Computed values

formula, space group, theory, result
C7H7ClN4, P21/c, r²SCAN + SOC, spin splitting of the valence band 0.00 meV; α (VB spin splitting) 0.00 eV Å; energy separation of the spin-split conduction bands 0.00 meV; spin-splitting coefficient α for conduction electrons 0.00 eV Å
Cs2CaF4, I4/mmm, r²SCAN + SOC, spin splitting of the valence band 0.00 meV; α (VB spin splitting) 0.00 eV Å; energy separation of the spin-split conduction bands 0.00 meV; spin-splitting coefficient α for conduction electrons 0.00 eV Å
Bi3ScMo2O12, C2/c, r²SCAN + SOC, spin splitting of the valence band 0.00 meV; α (VB spin splitting) 0.00 eV Å; energy separation of the spin-split conduction bands 0.00 meV; spin-splitting coefficient α for conduction electrons 0.00 eV Å
YH2Cl, R-3m, r²SCAN + SOC, spin splitting of the valence band 0.00 meV; α (VB spin splitting) 0.00 eV Å; energy separation of the spin-split conduction bands 0.00 meV; spin-splitting coefficient α for conduction electrons 0.00 eV Å
CsAgHgSe2, Cmme, r²SCAN + SOC, spin splitting of the valence band 0.00 meV; α (VB spin splitting) 0.00 eV Å; energy separation of the spin-split conduction bands 0.00 meV; spin-splitting coefficient α for conduction electrons 0.00 eV Å
LaYGa2O6, Pmc21, r²SCAN + SOC, spin splitting of the valence band 0.00 meV; energy separation of the spin-split conduction bands 0.00 meV
Ca4GeP4, P42/nmc, r²SCAN + SOC, spin splitting of the valence band 0.00 meV; α (VB spin splitting) 0.00 eV Å; energy separation of the spin-split conduction bands 0.00 meV; spin-splitting coefficient α for conduction electrons 0.00 eV Å
Tl2WO4, P-3m1, r²SCAN + SOC, spin splitting of the valence band 0.00 meV; α (VB spin splitting) 0.00 eV Å; energy separation of the spin-split conduction bands 0.00 meV; spin-splitting coefficient α for conduction electrons 0.00 eV Å
C8H7NO3, Pc, r²SCAN + SOC, spin splitting of the valence band 0.00 meV; energy separation of the spin-split conduction bands 0.00 meV
Cs2CdBr4, Pnma, r²SCAN + SOC, spin splitting of the valence band 0.00 meV; α (VB spin splitting) 0.00 eV Å; energy separation of the spin-split conduction bands 0.00 meV; spin-splitting coefficient α for conduction electrons 0.00 eV Å
RbK3Zn2H8, P-3m1, r²SCAN + SOC, spin splitting of the valence band 0.00 meV; α (VB spin splitting) 0.00 eV Å; energy separation of the spin-split conduction bands 0.00 meV; spin-splitting coefficient α for conduction electrons 0.00 eV Å
Rb2CaThSe4, P2/m, r²SCAN + SOC, spin splitting of the valence band 0.00 meV; α (VB spin splitting) 0.00 eV Å; energy separation of the spin-split conduction bands 0.00 meV; spin-splitting coefficient α for conduction electrons 0.00 eV Å
CsBiSeS, R3m, r²SCAN + SOC, spin splitting of the valence band 73 meV; energy separation of the spin-split conduction bands 0.00 meV; spin-splitting coefficient α for conduction electrons 0.12 eV Å
NaYP2O7, P21, r²SCAN + SOC, spin splitting of the valence band 0.00 meV; energy separation of the spin-split conduction bands 0.00 meV
Ga2HfCl4F2, C2/m, r²SCAN + SOC, spin splitting of the valence band 0.00 meV; α (VB spin splitting) 0.00 eV Å; energy separation of the spin-split conduction bands 0.00 meV; spin-splitting coefficient α for conduction electrons 0.00 eV Å
FrAgMgS2, Cmme, r²SCAN + SOC, spin splitting of the valence band 0.00 meV; α (VB spin splitting) 0.00 eV Å; energy separation of the spin-split conduction bands 0.00 meV; spin-splitting coefficient α for conduction electrons 0.00 eV Å
Fr3Rb2Br5, C2/m, r²SCAN + SOC, spin splitting of the valence band 0.00 meV; α (VB spin splitting) 0.00 eV Å; energy separation of the spin-split conduction bands 0.00 meV; spin-splitting coefficient α for conduction electrons 0.00 eV Å
C14H18BrNO3S, P-1, r²SCAN + SOC, spin splitting of the valence band 0.00 meV; α (VB spin splitting) 0.00 eV Å; energy separation of the spin-split conduction bands 0.00 meV; spin-splitting coefficient α for conduction electrons 0.00 eV Å
CsRb2Au3Sb2, R-3m, r²SCAN + SOC, spin splitting of the valence band 0.00 meV; α (VB spin splitting) 0.00 eV Å; energy separation of the spin-split conduction bands 0.00 meV; spin-splitting coefficient α for conduction electrons 0.00 eV Å
Cs3Pb2F7, I4/mmm, r²SCAN + SOC, spin splitting of the valence band 0.00 meV; α (VB spin splitting) 0.00 eV Å; energy separation of the spin-split conduction bands 0.00 meV; spin-splitting coefficient α for conduction electrons 0.00 eV Å
Na3PO3Se, R3c, r²SCAN + SOC, spin splitting of the valence band 18 meV; energy separation of the spin-split conduction bands 0.00 meV
Ag2HgSiTe2Se2, C2, r²SCAN + SOC, spin splitting of the valence band 60 meV; α (VB spin splitting) 1.6 eV Å; energy separation of the spin-split conduction bands 15 meV; spin-splitting coefficient α for conduction electrons 0.82 eV Å
Ba2MoO5, P1, r²SCAN + SOC, spin splitting of the valence band 1 meV; energy separation of the spin-split conduction bands 0.00 meV
BaAl(BO3)F2, P63/m, r²SCAN + SOC, spin splitting of the valence band 0.00 meV; α (VB spin splitting) 0.00 eV Å; energy separation of the spin-split conduction bands 0.00 meV; spin-splitting coefficient α for conduction electrons 0.00 eV Å
trigonal Se, P3121, r²SCAN + SOC, spin splitting of the valence band 19 meV; energy separation of the spin-split conduction bands 4 meV
AcTeF, P-6m2, r²SCAN + SOC, spin splitting of the valence band 1 meV; α (VB spin splitting) 0.06 eV Å; energy separation of the spin-split conduction bands 0.00 meV
Hf3N4, C2/m, r²SCAN + SOC, spin splitting of the valence band 0.00 meV; α (VB spin splitting) 0.00 eV Å; energy separation of the spin-split conduction bands 0.00 meV; spin-splitting coefficient α for conduction electrons 0.00 eV Å
Sn3B3O7F, Pna21, r²SCAN + SOC, spin splitting of the valence band 31 meV; energy separation of the spin-split conduction bands 16 meV; spin-splitting coefficient α for conduction electrons 0.15 eV Å
K2SrCu2Cl6, C2/m, r²SCAN + SOC, spin splitting of the valence band 0.00 meV; α (VB spin splitting) 0.00 eV Å; energy separation of the spin-split conduction bands 0.00 meV; spin-splitting coefficient α for conduction electrons 0.00 eV Å
AgAsSeO6, P312, r²SCAN + SOC, spin splitting of the valence band 0.00 meV; α (VB spin splitting) 0.05 eV Å; energy separation of the spin-split conduction bands 0.00 meV
LiAuCl4, C2/c, r²SCAN + SOC, spin splitting of the valence band 0.00 meV; α (VB spin splitting) 0.00 eV Å; energy separation of the spin-split conduction bands 0.00 meV; spin-splitting coefficient α for conduction electrons 0.00 eV Å
olivine-type CaYGaO4, Pnma, r²SCAN + SOC, spin splitting of the valence band 0.00 meV; α (VB spin splitting) 0.00 eV Å; energy separation of the spin-split conduction bands 0.00 meV; spin-splitting coefficient α for conduction electrons 0.00 eV Å